Simulation summary

r2SCAN gives ordered Hf0.25Ti0.75Pd3 (space group P4/mmm) a bare intraband plasma frequency ħω_p of 2.24 eV, a lowest bare plasma energy over all polarisations of 1.87 eV, a lowest plasmon energy of 9.27 eV, an α_s (opaque sample) of 40 %, a visible light transmittance of a 10 nm film of 10 % and a hyperbolic spectral bandwidth Δ(ħω) of 0.00 eV.
r2SCAN predicts that Ra4Au3 (space group C2/m) has a bare intraband plasma frequency ħω_p of 2.53 eV, a lowest bare plasma energy over all polarisations of 2.22 eV, a lowest plasmon energy of 3.17 eV, a transparency window width above the plasmon energy of 0.00 eV, a LSPR quality factor −ε′/ε″ (λ = 633 nm) of 0.78 and an α_s (opaque sample) of 43 %.